At the DFT (r2SCAN) level, monoclinic ordered CuAlTe₁.₅S₀.₅ [C2] shows a largest squared coupling factor of the longitudinal thickness mode of 0.1 %, a largest d_33 over all crystal orientations of 1.3 pC/N, an e_33,max of 0.11 C/m2, a maximum effective transverse piezoelectric coefficient e31,f of 0.05 C/m2, a piezoelectric voltage coefficient g_33 along the direction of its maximum of 15.1 mV m/N and a maximum energy harvesting figure of merit e31,f²/ε of 0.0 GPa.

According to DFT (r2SCAN), rhombohedral SrPtZnAl [R3m] has a shear modulus of 30.8 GPa, a Young's modulus of 80.2 GPa, a Poisson's ratio of 0.30, a mass per unit volume of 6.83 g/cm^3, an incompressibility K of 63.6 GPa and a universal elastic anisotropy index of 2.6.

According to DFT (r2SCAN), tetragonal V₅B₂S [I4/mcm] has an orbital-resolved DOS at E_F for V 3d (eV⁻¹ per V atom) of 0.73, an orbital-resolved DOS at E_F for B 2p (eV⁻¹ per B atom) of 0.060 and an orbital-resolved DOS at E_F for S 3p (eV⁻¹ per S atom) of 0.037.

At the r²SCAN+rVV10 shifted to the HSE06 gap level, monoclinic AgIBr₂ [C2/m] shows a refractive index extrapolated to infinite wavelength of 2.59, an ε_∞ of 6.70, a n at 589 nm of 3.17, a long-wavelength birefringence of 1.460, a birefringence value (Δn) at λ = 589 nm of 2.573 and a direct absorption onset at α = 1 μm⁻¹ of 1.75 eV.

According to hybrid DFT (HSE06), β-Sn [I4₁/amd] (biaxial ε_∥ = +0.8%, (100) plane) has a lowest q = 0 optical phonon frequency ν_opt (minus sign if imaginary) of 47.33 cm⁻¹.

According to DFT (PBEsol), monoclinic ordered Sn₀.₂₅Ge₀.₂₅Si₀.₅O₂ [C2/m] has a direction-averaged hole mass m_h (harmonic mean) of 1.304 m₀, a G_VRH of 146.2 GPa, a Young's modulus (Voigt–Reuss–Hill average) of 367.3 GPa, a Poisson's ratio (Voigt–Reuss–Hill average) of 0.256 and a speed of sound (longitudinal, polycrystalline) of 8.918 km s⁻¹.

According to DFT (r2SCAN), Ti10CrBi4Sb [I422] has a Bi 6p orbital occupancy per atom of 3.8, an occupied Bi 6p band centre relative to E_F of -3.71 eV, a Sb 5s orbital occupancy per atom of 1.5, an occupied Sb 5s band centre relative to E_F of -10.82 eV, a Sb 5p orbital occupancy per atom of 3.8 and an occupied Sb 5p band centre relative to E_F of -4.24 eV.

According to r²SCAN with HSE06 band edges, substitutional Sm on the Cd site (SmCd) in tetragonal AgCd₂AlO₄ [I4̄2m] (remark: 4f levels left out) has a (+1/0) level relative to the valence band maximum of 1.34 eV and a (+1/0) level's depth below the conduction band minimum of 0.02 eV.

According to r²SCAN+U, tetragonal ZnMn₂F₆ [P4₂/mnm] has a volume of 12.6 Å³/atom.

At the r²SCAN+rVV10 level, tetragonal ordered Mg₀.₂₅Cd₀.₂₅Zn₀.₅Se [I4̄2m] shows a V_zz(Mg) of -0.60 ×10²¹ V/m², a Mg quadrupolar asymmetry parameter η_Q of 0.00, a magnitude of the Mg quadrupole coupling constant of 2.89 MHz, a max. NQR freq. (Mg) of 0.867 MHz, a V_zz(Cd) of -2.00 ×10²¹ V/m² and a Cd quadrupolar asymmetry parameter η_Q of 0.00.

At the r²SCAN+rVV10 level, monoclinic RbNaInBr₃ [P2₁/m] shows a ΔE_f of -1.43 eV/atom.

At the r²SCAN + SOC level, electrons as charge carriers in hexagonal YbMgSn [P6̄2m] (remark: The undoped crystal's own electrons and holes change the coefficient by 10 μV/K or more up to 10²⁰ per cm³ at 300 K, up to 10²¹ at 600 K and up to 10²¹ at 900 K, and the second set's often at heavier doping and lower temperature too. Those values hang on the overlap, and on giving electrons and holes the same relaxation time. r2SCAN can close a real gap) shows a thermoelectric power (TEP) at 900 K with doping of 1e+18 per cubic centimetre of -91 μV/K, a thermoelectric power (TEP) at 900 K with doping of 1e+19 per cubic centimetre of -91 μV/K, a thermoelectric power (TEP) at 900 K with doping of 1e+20 per cubic centimetre of -90 μV/K and a thermoelectric power (TEP) at 900 K with doping of 1e+21 per cubic centimetre of -80 μV/K.

At the DFT (r2SCAN) level, orthorhombic ScAgGa₂ [Pnma] shows a C44 of 66.4 GPa, a C55 of 53.2 GPa and a C66 of 67.3 GPa.

At the DFT (r2SCAN) level, orthorhombic Ta₂Si(001) [Pnma] (top layer Ta, then Si) shows a surface energy of 2.64 J/m².

According to DFT (r2SCAN), orthorhombic CuAl [Pnma] has a V_zz(Cu) of 2.02 ×10²¹ V/m², a Cu quadrupolar asymmetry parameter η_Q of 0.66, a magnitude of the Cu quadrupole coupling constant of 10.7 MHz, a max. NQR freq. (Cu) of 5.73 MHz, a V_zz(Al) of 1.44 ×10²¹ V/m² and an Al quadrupolar asymmetry parameter η_Q of 0.28.

At the DFT (r2SCAN) level, NdZn3 [Pnma] shows a ħω_max of 25 meV.

At the DFT (r2SCAN) level, orthorhombic WMnP [Pnma] shows a volume of 12.6 Å³/atom.

At the DFT (r2SCAN) level, rhombohedral Y₄Ag₃Ga [R3̄m] shows a σ_abs/V for a small spherical nanoparticle in water at λ = 400–700 nm of 21 μm²/μm³ and a σ_abs/V for a small spherical nanoparticle in water at λ = 700–1350 nm of 9.3 μm²/μm³.

According to r²SCAN+rVV10, orthorhombic BaLu₂Te₄ [Pnma] (evaluated at temperature T = 300 K) has a median phonon MFP for thermal transport of 31 nm, a thermal-conductivity-weighted median phonon group velocity of 1.6 km s⁻¹ and a κ-weighted median phonon relaxation time of 17 ps.

According to DFT (r2SCAN), orthorhombic Ta₃WIr₄(112) [Pmmm] (top layer Ta₃WIr₄, then Ta₃WIr₄) has a surface energy of 2.69 J/m².

According to r²SCAN+rVV10, tetragonal TiAlN₂(001) [rock salt (100)] grown on monoclinic AlGa₃N₄(010) [wurtzite (11-20)] (remark: this method failed a lab check: work of separation) has a work of interfacial separation of 1.90 J/m².

According to DFT (r2SCAN), Ba2AuZn3In4 [P-4m2] has an unscreened Drude ħω_p of 4.79 eV, a minimum unscreened plasma energy over polarizations of 3.85 eV, a ħω of the lowest plasmon of 10.18 eV, a plasmonic figure of merit −ε′/ε″ at 633 nm of 0.46, a solar energy absorption of an opaque layer of 37 % and a light transmittance τ_v of a 10 nm layer of 29 %.

At the DFT (r2SCAN) level, Na10SrSi12 [I-43m] shows a ΔE_f of -0.05 eV/atom.

According to AM05, a neutral K interstitial (Kᵢ) in monoclinic KAuCl₄ [P2₁/c] (vs. pure elements, 24 atoms/cell) (remark: doubtful: it includes the strain energy of another functional's geometry) has a ΔE_f of -2.25 eV.